Simulation summary

According to r2SCAN meta-GGA, orthorhombic NiIr₃ in #44 has an energy above hull of 50 meV/atom, a cohesive energy of 6.47 eV/atom, a states at Fermi level of 0.86 per eV per atom, an unenhanced Sommerfeld coefficient of 8.12 mJ/(mol K²), a density of 19.47 g/cm³ and a formation energy with spin-orbit coupling of 0.033 eV/atom.
According to r2SCAN+rVV10, amorphous Si₀.₆₃Al₀.₁₆B₀.₁₄Zr₀.₀₇O₁.₈₅ (remark: a learned potential made the glass) has a vibrational entropy at 300 K of 1.77 k_B per atom and a zero-point energy of 103 meV/atom.
Experiment gives Ba2HoCu3O7 (Pmmm) a density of 7.09 g/cm³. According to r2SCAN meta-GGA, HoBCO (Ba₂HoCu₃O₇) has an energy above hull of 11 meV/atom, a states at Fermi level of 0.19 per eV per atom, an unenhanced Sommerfeld coefficient of 6.0 mJ/(mol K²), a density of 7.20 g/cm³ and a net moment without 4f moments of 0.00 μB per formula unit.
At the PBEsol+DMFT level, TaNb5Al7 in R3m shows an electronic heat capacity coefficient γ of 24.74 mJ/(mol K²).
At the PBEsol+DMFT level, orthorhombic CaCrO₃ in #62 (remark: not the ground state) shows an electronic heat capacity coefficient γ of 39.280 mJ/(mol K²).
According to r2SCAN+rVV10, trigonal SrMg₂BiSb in #156 has a vibrational entropy (50 K) of 29.5 J/(mol K), a vibrational entropy (100 K) of 77.5 J/(mol K), a vibrational entropy (200 K) of 148.5 J/(mol K), a vibrational entropy (298 K) of 195.0 J/(mol K), a vibrational entropy (600 K) of 280.0 J/(mol K) and a vibrational entropy (1000 K) of 343.0 J/(mol K).
According to r2SCAN meta-GGA, NdCoGe3 in I4mm has an energy above hull of 0.0 meV/atom, a states at Fermi level of 0.33 per eV per atom, an unenhanced Sommerfeld coefficient of 3.95 mJ/(mol K²) and a density of 7.72 g/cm³.
At the r2SCAN+rVV10 level, monoclinic Pb₂CdO₂Cl₂ in #12 shows an isochoric heat capacity (50 K) of 65.8 J/(mol K), an isochoric heat capacity (100 K) of 108.5 J/(mol K), an isochoric heat capacity (200 K) of 144.9 J/(mol K), an isochoric heat capacity (298 K) of 158.9 J/(mol K), an isochoric heat capacity (600 K) of 170.1 J/(mol K) and an isochoric heat capacity (1000 K) of 172.9 J/(mol K).
At the r2SCAN meta-GGA level, orthorhombic Ca₂LaCu₄Si₄ in #71 shows an energy above hull of 16 meV/atom, a cohesive energy of 4.35 eV/atom, a states at Fermi level of 0.41 per eV per atom, an unenhanced Sommerfeld coefficient of 10.7 mJ/(mol K²) and a density of 4.76 g/cm³.
According to r2SCAN meta-GGA, NaCd4As3 in R-3m has an energy above hull of 0.0 meV/atom, a cohesive energy of 2.06 eV/atom, a states at Fermi level of 0.005 per eV per atom, an unenhanced Sommerfeld coefficient of 0.088 mJ/(mol K²) and a density of 5.90 g/cm³.
According to r2SCAN meta-GGA, monoclinic Cu₃POSe₃ in #8 has an isochoric heat capacity (50 K) of 67.2 J/(mol K), an isochoric heat capacity (100 K) of 121.6 J/(mol K), an isochoric heat capacity (200 K) of 164.8 J/(mol K), an isochoric heat capacity (298 K) of 179.2 J/(mol K), an isochoric heat capacity (600 K) of 192.8 J/(mol K) and an isochoric heat capacity (1000 K) of 196.8 J/(mol K).
At the PBEsol+DMFT level, trigonal Fe₂Al₃ in #164 (remark: not the ground state) shows an electronic heat capacity coefficient γ of 36.805 mJ/(mol K²).
At the r2SCAN meta-GGA level, Y3Pd2Cu4 in C2/m shows an energy above hull of 59 meV/atom, a cohesive energy of 4.48 eV/atom, a states at Fermi level of 0.62 per eV per atom, an unenhanced Sommerfeld coefficient of 13.14 mJ/(mol K²) and a density of 7.18 g/cm³.
At the r2SCAN+U level, trigonal CuMn₂F₉ in #164 shows an energy above hull of 33 meV/atom, a states at Fermi level of 0.13 per eV per atom, an unenhanced Sommerfeld coefficient of 3.7 mJ/(mol K²) and a density of 3.50 g/cm³.
According to PBEsol+DMFT, rhombohedral Zr₃NbS₈ in #166 has an electronic heat capacity coefficient γ of 13.40 mJ/(mol K²).
According to r2SCAN meta-GGA, rhombohedral Sc₈CAs₃Se₄ in #166 has an energy above hull of 31 meV/atom, a cohesive energy of 5.30 eV/atom, a states at Fermi level of 0.39 per eV per atom, an unenhanced Sommerfeld coefficient of 14.7 mJ/(mol K²) and a density of 4.85 g/cm³.